{"formula": "NiAl3", "sg": "R-3m", "xc": "PET-OMAD-S (machine-learned potential)", "unit cell volume (hexagonal axes) [Å³]": 169.8, "number of formula units Z": 3}